Pt2CuSi4 (Cc) | r2SCAN | Cu-site V_zz: -5.16 ×10²¹ V/m² | copper electric field gradient (EFG) asymmetry parameter: 0.67 | magnitude of e²qQ/h at the Cu site: 27.4 MHz | highest Cu NQR frequency: 14.7 MHz
La8P3NTe4 (R-3m) | r²SCAN+rVV10 | P-site V_zz: -0.49 ×10²¹ V/m² | phosphorus electric field gradient (EFG) asymmetry parameter: 0.69 | N-site V_zz: 0.19 ×10²¹ V/m² | nitrogen electric field gradient (EFG) asymmetry parameter: 0.00 | magnitude of e²qQ/h at the N site: 0.093 MHz | highest N NQR frequency: 0.070 MHz
Nd2NiGa12 (P4/nbm) | r2SCAN | Ni-site V_zz: -1.31 ×10²¹ V/m² | nickel electric field gradient (EFG) asymmetry parameter: 0.00 | magnitude of e²qQ/h at the Ni site: 5.14 MHz | highest Ni NQR frequency: 2.57 MHz
C11H8IN3O (P-1) | r²SCAN+rVV10 | O-site V_zz: -15.4 ×10²¹ V/m² | oxygen electric field gradient (EFG) asymmetry parameter: 0.18 | magnitude of e²qQ/h at the O site: 9.54 MHz | highest O NQR frequency: 2.84 MHz | I-site V_zz: 107 ×10²¹ V/m² | iodine electric field gradient (EFG) asymmetry parameter: 0.04
Ta5Fe4P4 (I4/m) | r2SCAN | Fe-site V_zz: 0.62 ×10²¹ V/m² | iron electric field gradient (EFG) asymmetry parameter: 0.87 | P-site V_zz: 1.79 ×10²¹ V/m² | phosphorus electric field gradient (EFG) asymmetry parameter: 0.66
C14H12ClNO2 (P-1) | r²SCAN+rVV10 | N-site V_zz: -7.58 ×10²¹ V/m² | nitrogen electric field gradient (EFG) asymmetry parameter: 0.24 | magnitude of e²qQ/h at the N site: 3.75 MHz | highest N NQR frequency: 3.03 MHz | Cl-site V_zz: 34.6 ×10²¹ V/m² | chlorine electric field gradient (EFG) asymmetry parameter: 0.12
bismuth trisulfide (R-3c) | r²SCAN+rVV10 | Bi-site V_zz: -0.64 ×10²¹ V/m² | bismuth electric field gradient (EFG) asymmetry parameter: 0.00 | magnitude of e²qQ/h at the Bi site: 6.49 MHz | highest Bi NQR frequency: 1.08 MHz | S-site V_zz: -6.07 ×10²¹ V/m² | sulfur electric field gradient (EFG) asymmetry parameter: 0.10
Sr3Fe3TaSi2O14 (P321) | r²SCAN+U | Sr-site V_zz: -2.32 ×10²¹ V/m² | strontium electric field gradient (EFG) asymmetry parameter: 0.77 | magnitude of e²qQ/h at the Sr site: 17.1 MHz | highest Sr NQR frequency: 2.71 MHz | Fe-site V_zz: -6.12 ×10²¹ V/m² | iron electric field gradient (EFG) asymmetry parameter: 0.00
K2CeMgS4 (P2/m) | r²SCAN+rVV10 | Ce-site V_zz: 7.85 ×10²¹ V/m² | cerium electric field gradient (EFG) asymmetry parameter: 0.83 | Mg-site V_zz: -0.26 ×10²¹ V/m² | magnesium electric field gradient (EFG) asymmetry parameter: 0.74 | magnitude of e²qQ/h at the Mg site: 1.24 MHz | highest Mg NQR frequency: 0.342 MHz
RbK5Br6 (C2/m) | r²SCAN+rVV10 | Rb-site V_zz: 0.139 ×10²¹ V/m² | rubidium electric field gradient (EFG) asymmetry parameter: 0.17 | magnitude of e²qQ/h at the Rb site: 0.448 MHz | highest Rb NQR frequency: 0.225 MHz
Ba2IrSi (R3m) | r²SCAN+rVV10 | Si-site V_zz: 3.57 ×10²¹ V/m² | silicon electric field gradient (EFG) asymmetry parameter: 0.00
Rb2Pb2Si2O7 (P-3m1) | r2SCAN | Rb-site V_zz: 1.84 ×10²¹ V/m² | rubidium electric field gradient (EFG) asymmetry parameter: 0.00 | magnitude of e²qQ/h at the Rb site: 5.94 MHz | highest Rb NQR frequency: 2.97 MHz | Pb-site V_zz: -34.8 ×10²¹ V/m² | lead electric field gradient (EFG) asymmetry parameter: 0.00
CsScTeSe (R3m) | r²SCAN+rVV10 | Cs-site V_zz: -17.0 ×10²¹ V/m² | cesium electric field gradient (EFG) asymmetry parameter: 0.00 | magnitude of e²qQ/h at the Cs site: 1.41 MHz | highest Cs NQR frequency: 0.303 MHz | Sc-site V_zz: 0.125 ×10²¹ V/m² | scandium electric field gradient (EFG) asymmetry parameter: 0.00
K6InO4 (P63mc) | r2SCAN | In-site V_zz: -0.56 ×10²¹ V/m² | indium electric field gradient (EFG) asymmetry parameter: 0.00 | magnitude of e²qQ/h at the In site: 10.5 MHz | highest In NQR frequency: 1.75 MHz
MgNiCu2 (I4/mmm) | r2SCAN | Mg-site V_zz: 0.43 ×10²¹ V/m² | magnesium electric field gradient (EFG) asymmetry parameter: 0.00 | magnitude of e²qQ/h at the Mg site: 2.09 MHz | highest Mg NQR frequency: 0.626 MHz | Ni-site V_zz: -2.46 ×10²¹ V/m² | nickel electric field gradient (EFG) asymmetry parameter: 0.00
Sc4AsPTe2 (P2/m) | r2SCAN | As-site V_zz: -0.28 ×10²¹ V/m² | arsenic electric field gradient (EFG) asymmetry parameter: 0.26 | magnitude of e²qQ/h at the As site: 2.10 MHz | highest As NQR frequency: 1.06 MHz | P-site V_zz: -0.14 ×10²¹ V/m² | phosphorus electric field gradient (EFG) asymmetry parameter: 0.47
Ba6Rh2Te (P-31m) | r2SCAN | Ba-site V_zz: -9.26 ×10²¹ V/m² | barium electric field gradient (EFG) asymmetry parameter: 0.84 | magnitude of e²qQ/h at the Ba site: 52.8 MHz | highest Ba NQR frequency: 29.4 MHz | Rh-site V_zz: -3.08 ×10²¹ V/m² | rhodium electric field gradient (EFG) asymmetry parameter: 0.00
AlSeI (Pca21) | r²SCAN+rVV10 | I-site V_zz: 50.9 ×10²¹ V/m² | iodine electric field gradient (EFG) asymmetry parameter: 0.05 | magnitude of e²qQ/h at the I site: 847 MHz | highest I NQR frequency: 254 MHz
BaIn5 (P6/mmm) | r2SCAN | Ba-site V_zz: -0.53 ×10²¹ V/m² | barium electric field gradient (EFG) asymmetry parameter: 0.00 | magnitude of e²qQ/h at the Ba site: 3.02 MHz | highest Ba NQR frequency: 1.51 MHz
TaCo5Ga4 (P4/mmm) | r2SCAN | Ta-site V_zz: -7.47 ×10²¹ V/m² | tantalum electric field gradient (EFG) asymmetry parameter: 0.91 | magnitude of e²qQ/h at the Ta site: 573 MHz | highest Ta NQR frequency: 112 MHz
Ba3LaIr2O9 (C2/c) | r2SCAN | La-site V_zz: -4.62 ×10²¹ V/m² | lanthanum electric field gradient (EFG) asymmetry parameter: 0.19 | magnitude of e²qQ/h at the La site: 23.0 MHz | highest La NQR frequency: 4.91 MHz
CaGaAl (P63mc) | r2SCAN | Ca-site V_zz: 0.10 ×10²¹ V/m² | calcium electric field gradient (EFG) asymmetry parameter: 0.00 | magnitude of e²qQ/h at the Ca site: 0.100 MHz | highest Ca NQR frequency: 0.021 MHz | Ga-site V_zz: 4.05 ×10²¹ V/m² | gallium electric field gradient (EFG) asymmetry parameter: 0.00
HoMnGe (Pnma) | r2SCAN | Mn-site V_zz: 1.70 ×10²¹ V/m² | manganese electric field gradient (EFG) asymmetry parameter: 0.58 | magnitude of e²qQ/h at the Mn site: 13.6 MHz | highest Mn NQR frequency: 3.86 MHz | Ge-site V_zz: 5.09 ×10²¹ V/m² | germanium electric field gradient (EFG) asymmetry parameter: 0.24
Rb2MgNpS4 (P2/m) | r²SCAN+rVV10 | Mg-site V_zz: -0.25 ×10²¹ V/m² | magnesium electric field gradient (EFG) asymmetry parameter: 0.84 | magnitude of e²qQ/h at the Mg site: 1.20 MHz | highest Mg NQR frequency: 0.325 MHz